Simulation summary

Calculations on trigonal ZrSSe (P3m1, trigonal) with PBE+D3(BJ) yield a unit cell volume of 69.27 Å³ and a number of formula units Z of 1. With PET-OMAD-S (machine-learned potential), we obtain for tetragonal LaPdZnGe₂ (I-4m2, tetragonal) a volume of the unit cell (10 atoms) of 188.2 Å³. With r2SCAN meta-GGA, we obtain for wurtzite InP (P6₃mc, hexagonal) a unit-cell volume of 102.9 Å³ and a number of atoms in the cell of 4. Calculations on monoclinic KLuW₂O₈ (C2/c, monoclinic) with r2SCANh yield a volume of the unit cell (Z = 4) of 613.9 Å³.